DFT results

compound	symmetry	case	functional	surface HSE06 ionization potential [eV]	depth of the HSE06 conduction band edge below the vacuum level at the most stable surface [eV]
tetragonal Cu₄S₄Zr (0 0 1)	I4̄2m	-	HSE06, with the vacuum from r2SCAN+rVV10	7.02	4.24
trigonal HgCl₂ (mercury(II) chloride)	P3̄m1	(0001) face	HSE06, with the vacuum from r2SCAN+rVV10	8.48	5.16
rhombohedral AsNThZn (0001)	R3̄m	-	HSE06, with the vacuum from r2SCAN+rVV10	4.56	3.16